r2SCAN run on SrIrCu2 [R3m] finished: energy above hull = 89 meV/atom, cohesive energy = 4.27 eV/atom, states at Fermi level = 0.43 per eV per atom, unenhanced Sommerfeld coefficient = 4.08 mJ/(mol K²), density = 8.24 g/cm³, formation energy with spin-orbit coupling = -0.091 eV/atom
r2SCAN run on Rh-Al compound Rh₄Al₂₁ [Cmce, no. 64] finished: energy above hull = 5 meV/atom, cohesive energy = 4.34 eV/atom, states at Fermi level = 0.22 per eV per atom, unenhanced Sommerfeld coefficient = 12.8 mJ/(mol K²), density = 3.95 g/cm³
r2SCAN run on Sc-Pt-In compound ScPt₂In [Cmcm, no. 63] finished: energy above hull = 33 meV/atom, cohesive energy = 5.44 eV/atom, states at Fermi level = 0.43 per eV per atom, unenhanced Sommerfeld coefficient = 4.08 mJ/(mol K²), density = 12.28 g/cm³, formation energy with spin-orbit coupling = -0.953 eV/atom
r2SCAN run on Ta-Nb-Au compound Ta₃NbAu [P1̄, no. 2] finished: energy above hull = 88 meV/atom, cohesive energy = 6.76 eV/atom, states at Fermi level = 0.89 per eV per atom, unenhanced Sommerfeld coefficient = 10.55 mJ/(mol K²), density = 15.55 g/cm³, formation energy with spin-orbit coupling = -0.036 eV/atom
r2SCAN run on V-Mn-Pd compound V₃MnPd₁₂ [P4/mmm, no. 123] finished: energy above hull = 8 meV/atom, cohesive energy = 4.45 eV/atom, states at Fermi level = 0.63 per eV per atom, unenhanced Sommerfeld coefficient = 23.8 mJ/(mol K²), density = 10.51 g/cm³
r2SCAN run on ZrRh [Pm-3m] finished: energy above hull = 77 meV/atom, cohesive energy = 6.36 eV/atom, states at Fermi level = 0.93 per eV per atom, unenhanced Sommerfeld coefficient = 4.38 mJ/(mol K²), density = 9.13 g/cm³
r2SCAN run on SrRuRhSb₂ (strontium ruthenium rhodium antimonide) [I4̄m2, no. 119] finished: energy above hull = 57 meV/atom, cohesive energy = 4.35 eV/atom, states at Fermi level = 0.44 per eV per atom, unenhanced Sommerfeld coefficient = 5.20 mJ/(mol K²), density = 7.81 g/cm³, formation energy with spin-orbit coupling = -0.621 eV/atom
r2SCAN run on Ba-Rh-Ga compound Ba₃Rh₂Ga₄ [C2/m, no. 12] finished: energy above hull = 90 meV/atom, cohesive energy = 3.69 eV/atom, states at Fermi level = 0.63 per eV per atom, unenhanced Sommerfeld coefficient = 13.32 mJ/(mol K²), density = 6.30 g/cm³
r2SCAN run on Ba5Pd2Au5 [C2/m] finished: energy above hull = 23 meV/atom, cohesive energy = 3.70 eV/atom, states at Fermi level = 0.52 per eV per atom, unenhanced Sommerfeld coefficient = 14.8 mJ/(mol K²), density = 8.62 g/cm³, formation energy with spin-orbit coupling = -0.728 eV/atom
r2SCAN run on YFeB2 [Pnma] finished: energy above hull = 61 meV/atom, cohesive energy = 5.71 eV/atom, states at Fermi level = 0.27 per eV per atom, unenhanced Sommerfeld coefficient = 2.60 mJ/(mol K²), density = 5.84 g/cm³
r2SCAN run on SrRh3Zn2 [P6/mmm] finished: energy above hull = 16 meV/atom, cohesive energy = 3.90 eV/atom, states at Fermi level = 0.81 per eV per atom, unenhanced Sommerfeld coefficient = 11.40 mJ/(mol K²), density = 8.39 g/cm³
r2SCAN run on LiCrUSe₄ (lithium chromium uranium selenide) [Imma, no. 74] finished: energy above hull = 32 meV/atom, cohesive energy = 4.23 eV/atom, states at Fermi level = 0.03 per eV per atom, unenhanced Sommerfeld coefficient = 0.49 mJ/(mol K²), density = 5.86 g/cm³, formation energy with spin-orbit coupling = -1.280 eV/atom
r2SCAN+U run on Ce₃UO₈ (cerium uranium oxide) [R3̄m, no. 166] finished: energy above hull = 3 meV/atom, states at Fermi level = 0.44 per eV per atom, unenhanced Sommerfeld coefficient = 12.5 mJ/(mol K²), density = 8.02 g/cm³, states at Fermi level with spin-orbit coupling = 0.47 per eV per atom
r2SCAN run on SrFeRhGe₂ (strontium iron rhodium germanide) [I4̄m2, no. 119] finished: energy above hull = 75 meV/atom, cohesive energy = 4.46 eV/atom, states at Fermi level = 0.39 per eV per atom, unenhanced Sommerfeld coefficient = 4.60 mJ/(mol K²), density = 6.91 g/cm³
r2SCAN run on Rh-Pt-Sn compound RhPt₅Sn₂ [Pbam, no. 55] finished: energy above hull = 0.0 meV/atom, cohesive energy = 5.44 eV/atom, states at Fermi level = 0.53 per eV per atom, unenhanced Sommerfeld coefficient = 10.00 mJ/(mol K²), density = 17 g/cm³, formation energy with spin-orbit coupling = -0.362 eV/atom
r2SCAN run on ordered ScTe₀.₂₅Se₀.₇₅ [Pmmm, no. 47] finished: energy above hull = 82 meV/atom, cohesive energy = 4.89 eV/atom, states at Fermi level = 0.61 per eV per atom, unenhanced Sommerfeld coefficient = 2.90 mJ/(mol K²), density = 5.21 g/cm³, formation energy with spin-orbit coupling = -1.638 eV/atom